compound	space group	theory	remark	result
CrO	P42/mmc	LDA+U	not the ground state; doubtful	conventional cell volume (Z = 2) 47.38 Å³
SrAs2O6	P-31m, trigonal	r²SCAN	-	conventional cell volume (9 atoms) 112.2 Å³
Sr6As3P	Cm, monoclinic	PET-OMAD-S (machine-learned potential)	-	conventional cell volume 620.9 Å³; number of formula units Z 2
Ra2ZnTeO6	Fm-3m	HISS	-	conventional cell volume 555.9 Å³; number of atoms in the cell 40
cubic cadmium sulphide	F-43m, cubic	PBE+D3(BJ)	-	conventional cell volume (Z = 4) 201.2 Å³
AlNO4	P3121, trigonal	r²SCAN	-	conventional cell volume 177.1 Å³; number of atoms in the cell 18
KIBr2	P63/mmc, hexagonal	vdW-DF3-opt1	-	conventional cell volume (8 atoms) 359.0 Å³
CoP6Te2	P-62m, hexagonal	PBEsol	-	conventional cell volume (9 atoms) 175.3 Å³
CdZn4Te5	R-3m	PBEsol	-	conventional cell volume (hexagonal axes, 30 atoms) 705.4 Å³; volume per atom 23.51 Å³
Ca4K2RbCsSb4	I4mm, tetragonal	PET-OMat-S (machine-learned potential)	-	conventional cell volume 991.8 Å³; number of formula units Z 2
Ga2SiS	P-4m2, tetragonal	r²SCAN	-	conventional cell volume 86.56 Å³; number of atoms in the cell 4
magnesium antimonide	Pn-3m, cubic	PET-OMAD-S (machine-learned potential)	-	conventional cell volume 287.0 Å³; number of formula units Z 2
WB2	R-3m	HSE03	-	conventional cell volume (hexagonal axes, Z = 3) 85.18 Å³; volume per atom 9.465 Å³
CaZn2BiSb	Pmmm	PBEsol	-	conventional cell volume 140.6 Å³; number of atoms in the cell 5
Hg2Pb	P6/mmm, hexagonal	PBEsol	-	conventional cell volume (Z = 1) 75.98 Å³; volume per atom 25.33 Å³
Rb2KTaO8	I-42m	MACE-MPA-0 (machine-learned potential)	-	conventional cell volume (24 atoms) 419.5 Å³
BiVO8Se2	P21/c, monoclinic	revPBE+D3	-	conventional cell volume (Z = 8) 1336 Å³
Ag7TlB24O40	P1, triclinic	r²SCANh	-	conventional cell volume 673.9 Å³; number of formula units Z 1
Ir4FeRu4	I4/mmm, tetragonal	PBEsol	-	conventional cell volume (Z = 2) 241.2 Å³
BaCaBe4N4	P4/mcc	r²SCAN+rVV10	-	conventional cell volume 240.8 Å³; number of formula units Z 2
AgCuCdGeSeS3	P1	HSE06	-	conventional cell volume 179.0 Å³; number of atoms in the cell 8
SnBaCs2O4	I-4, tetragonal	r²SCAN+rVV10	-	conventional cell volume (Z = 2) 380.5 Å³; volume per atom 23.78 Å³
Sn2CuPd2Au	P3m1, trigonal	PBEsol	-	conventional cell volume 99.99 Å³; number of formula units Z 1; volume per atom 16.66 Å³
Rb3Nb2AsSe11	Cc	AM05	-	conventional cell volume (68 atoms) 2080 Å³